With PBEsol, we obtain for Sn<sub>3</sub>Zn<sub>2</sub>SeTe<sub>4</sub> [R3m, No. 160] a crystal density of 6.734 g/cc, a mean NN distance of 2.948 Å, a unit-cell parameter a of 4.215 Å, a cell length c of 51.76 Å and a mean bond length between the Sn site and its 6 nearest neighbours of 3.055 Å. With r2SCAN, we obtain for Sr<sub>6</sub>TaS<sub>8</sub> [Fm-3m, No. 225] a crystal density of 3.826 g/cc, a mean NN distance of 2.769 Å, a unit-cell parameter a of 11.87 Å and a first-shell ⟨d⟩ at the S site of 2.826 Å. With r2SCAN, we obtain for Zr<sub>2</sub>MnFe<sub>3</sub> [R-3m, No. 166] a crystal density of 7.41 g/cc, an energy above the convex hull of competing phases of 5 meV/atom, an E<sub>coh</sub> of 4.95 eV/atom and a density of states at the Fermi level of 0.34 per eV per atom. Calculations on In<sub>0.61</sub>Si<sub>0.2</sub>Mg<sub>0.19</sub>O<sub>1.51</sub> glass with r2SCAN+rVV10 (remark: a learned potential made the glass) yield a volumetric mass density of 5.42 g/cc. With r2SCAN, we obtain for BiSc6Se5 [C2/m] a crystal density of 5.63 g/cc, an energy above the convex hull of competing phases of 54 meV/atom, an E<sub>coh</sub> of 4.87 eV/atom and a density of states at the Fermi level of 0.54 per eV per atom. With r2SCAN, we obtain for YFe<sub>4</sub>Si<sub>2</sub> [Pnnm, No. 58] (spin polarization neglected) a crystal density of 6.75 g/cc, an E<sub>coh</sub> of 4.68 eV/atom and a density of states at the Fermi level of 1.436 per eV per atom. With r2SCAN+rVV10, we obtain for RbLiCdTe2 [I-4m2] a crystal density of 4.82 g/cc, an energy above the convex hull of competing phases of -40 meV/atom and an E<sub>coh</sub> of 2.78 eV/atom. Calculations on In<sub>0.68</sub>Mg<sub>0.18</sub>Al<sub>0.14</sub>O<sub>1.41</sub> glass with r2SCAN+rVV10 (remark: a learned potential made the glass) yield a volumetric mass density of 5.87 g/cc.